First-principles data

At the AM05 level, NiCuZn2 (Pmmm) shows a volume of the conventional unit cell (Z = 1) of 47.63 Å³.
According to r²SCAN, LuNaTe₂ (P3̄m1, No. 164) has a volume of the conventional unit cell (Z = 1) of 123.4 Å³.
According to r²SCAN, Al₂AsBi (P3m1, No. 156) has a volume of the conventional unit cell of 109.0 Å³ and a number of formula units Z of 1.
At the PBEsol level, Mo₃S₈SrW₃ (P1, No. 1) shows a volume of the conventional unit cell of 275.6 Å³ and a number of atoms in the cell of 15.
According to PET-MAD-S 1.6+D3(BJ) (machine-learned potential), SnGeSi8C10 (Pm) has a volume of the conventional unit cell of 219.3 Å³ and a number of formula units Z of 1.
At the SevenNet-0+D3(BJ) (machine-learned potential) level, Cu₄Ge₂S₅Se (P1, No. 1) shows a volume of the conventional unit cell of 221.9 Å³ and a number of formula units Z of 1.
According to r2SCAN+U, AgCl₈K₂Pu (P1̄, No. 2) has a volume of the conventional unit cell (12 atoms) of 378.5 Å³.
According to HSE06, Ca₃MgO₈ (R3̄, No. 148) has a volume of the conventional unit cell (hexagonal axes) of 438.9 Å³ and a number of formula units Z of 3.
According to PBEsol, CuV₉ (Cmmm, No. 65) has a volume of the conventional unit cell of 255.3 Å³ and a number of atoms in the cell of 20.
According to PET-MAD-S 1.6 (machine-learned potential), RbZn₅ (P6/mmm, No. 191) has a volume of the conventional unit cell (6 atoms) of 118.8 Å³ and a volume per atom of 19.79 Å³.
According to r2SCAN+rVV10, copper(I) vanadate (Cu₃VO₄) (I4̄2m, No. 121) has a volume of the conventional unit cell (16 atoms) of 181.3 Å³.
According to CAM-B3LYP, ilmenite magnesium metastannate has a volume of the conventional unit cell (hexagonal axes) of 336.6 Å³ and a number of atoms in the cell of 30.